CuPt7Pd4 in P-3m1
functional: r2SCAN
formation energy: -0.1 eV per atom

Fe3MgP2 in C2/m
functional: r2SCAN
computed bandgap: 0.0 eV

Y3MoB7 in Cmcm
functional: r2SCAN
reflectance (λ = 450 nm): 40 %
reflectance (λ = 550 nm): 43 %
reflectance (λ = 633 nm): 42 %
reflectance (λ = 650 nm): 41 %

palmierite-type Nb2Ba3O8, -2.4% (0001) biaxial strain, out-of-plane dimension fixed
functional: PBEsol
softest optical mode frequency at q = 0 (negative if unstable): -47.79 cm-1
orientationally averaged electronic relative permittivity ε_r,∞: 4.008
isotropically averaged refractive index n(λ → ∞): 2.002
Δn (n_e − n_o): 0.033

C16H16NO2Ru in P-1
functional: r2SCAN+rVV10
principal component of the electric field gradient at the nitrogen site: -9.58 ×10²¹ V/m²
quadrupole asymmetry parameter for nitrogen: 0.29
absolute value of eQV_zz/h at the nitrogen nucleus: 4.74 MHz
highest NQR transition frequency for N: 3.90 MHz
principal component of the electric field gradient at the ruthenium site: 10.9 ×10²¹ V/m²
quadrupole asymmetry parameter for ruthenium: 0.76

Sn12SrBa7O32 in Cm
functional: r2SCANh
magnetic moment per atom: 0.0 μB/atom

AuCaB in P-6m2
functional: PET-OMat-S (machine-learned potential)
softest optical mode frequency at q = 0 (negative if unstable): 149.0 cm-1

SrBaGeSi3 in Pnma
functional: r2SCAN
formation energy: -0.5 eV per atom

pseudowollastonite-type YSiO2N in C2/c
functional: r2SCAN
number of electrons in occupied 4d states per Y atom: 1.1
occupied Y 4d band centre relative to the VBM: -2.81 eV
number of electrons in occupied 3p states per Si atom: 1.0
occupied Si 3p band centre relative to the VBM: -4.15 eV
number of electrons in occupied 2p states per O atom: 5.0
occupied O 2p band centre relative to the VBM: -2.87 eV

AlWCo2 in P4/mmm
functional: r2SCAN
remark: The state that began with all its spins parallel has lost its moments, and lies 62 meV per spin above this order in r2SCAN, which is far less than parallel spins do in the model. So its spins don't follow the model, and none of these values can be relied on
Néel temperature: 406 K
molecular-field ordering temperature: 636 K
asymptotic Curie temperature: -765 K
bandwidth of the spin-wave dispersion: 405 meV
maximum magnon velocity v_max: 110 km/s

Pd2Ni2Pt4Zn in Imm2, lattice parameters set to MgPt4Ni2Pd2 values
functional: r2SCAN
magnetic moment per atom: 0.3 μB/atom

B2 CoHf
functional: r2SCAN
incompressibility: 151 GPa

(Al2O3)0.65(Na2O)0.35 glass
functional: r2SCAN+rVV10
remark: a learned potential made the glass
mass density: 2.66 g/cm^3

C26H24MnN6O2S2 in P-1
functional: r2SCAN+rVV10
magnetic moment per atom: 0.0 μB/atom

Zn2Pd2ScLa in P-3m1
functional: r2SCAN
principal component of the electric field gradient at the zinc site: 6.41 ×10²¹ V/m²
quadrupole asymmetry parameter for zinc: 0.00
absolute value of eQV_zz/h at the zinc nucleus: 18.9 MHz
highest NQR transition frequency for Zn: 5.68 MHz

InRh6Ti5 in P2/m
functional: r2SCAN
C11: 308 GPa
C12: 135 GPa
C13: 160 GPa
C22: 311 GPa
C23: 128 GPa
C33: 307 GPa

junction between AlGaSb (Al content 75%) and InGaAs (In content 87.5%), strained to Al0.6875Ga0.3125Sb (001)
functional: HSE06 with spin–orbit coupling
conduction band lineup (In0.875Ga0.125As measured from Al0.75Ga0.25Sb): -1.438 eV
valence band lineup (Al0.75Ga0.25Sb measured from In0.875Ga0.125As): 0.178 eV
computed E_g(Al0.75Ga0.25Sb): 1.411 eV
computed E_g(In0.875Ga0.125As): 0.151 eV

K2NiF4-type Ca2SiO4 in I4/mmm, at a pressure of 16 GPa
functional: DSH
computed lowest direct bandgap: 8.637 eV

Sn4PtRhCa2 in Amm2
functional: r2SCAN
DOS at the Fermi level: 0.36 per eV per atom

CoIn2O4 in Fd-3m, at 600 K
functional: r2SCAN+U
median free path ℓ of the phonons that carry heat: 84 nm
v_median of heat-carrying phonons: 3.0 km/s
median τ of heat-carrying phonons: 24 ps

Ni2PtPdSi4 in Pm
functional: optB86b-vdW
remark: doubtful: it includes the strain energy of another functional's geometry
mixing energy relative to PtNiSi2 and PdNiSi2 in the P21/m structure: 0.492 meV/atom

SbBO4 in I41/amd, at 300 K
functional: r2SCAN
third- to second-order force ratio F_3/F_2 in percent at classical thermal displacements: 10
four-phonon share of heat-carrying phonon scattering in per cent: 3
tunnelling contribution as a percentage of thermal conductivity: 2

InTbS2 in C2/m
functional: PBEsol
average DOS within approximately ±0.4 eV of the Fermi level: 1.388 states/eV per atom
spin polarization near E_F: -97.96 %
maximum local spin moment: 5.759 μ_B

SrY4In5 in P4/mmm
functional: r2SCAN
worst-axis ρ_0λ: 43.3 ×10⁻¹⁶ Ω m²

GeTeSe4 in Cm
functional: r2SCAN+rVV10
atomic volume: 29 Å^3/atom

ZrCs2F6 in P-3m1, lattice parameters set to Cs2TiF6 values
functional: DD-r2SCANH
computed bandgap: 12.1 eV

TaMn2Na2Se6 in C2/m
functional: r2SCAN
avg. Bader charge (Na): 0.86 e
avg. Bader charge (Mn): 1.20 e
avg. Bader charge (Ta): 2.03 e
avg. Bader charge (Se): -1.03 e

Rh2CoFe in I-4m2
functional: r2SCAN
Re(ε) at 633 nm: -3.7
optical dielectric constant (imaginary part, 633 nm): 36

rhombohedral Bi2Te3, bismuth 4f7/2 core state
functional: HSE06
binding energy E_B (E_VBM = 0): 156.14 eV

Ge26S74 glass
functional: r2SCAN+rVV10
remark: a learned potential made the glass; this method failed its lab check; its conductivities tend to be low
600 K thermal conductivity by the Allen-Feldman (AF) method: 0.191 W/(m K)

Mn6CrO7 in C2/m
functional: r2SCAN+U
shear modulus μ: 64 GPa
E-modulus: 169 GPa

Bi3Y3La3Te2Se in Cm
functional: r2SCAN
softest optical mode frequency at q = 0 (negative if unstable): 52.13 cm-1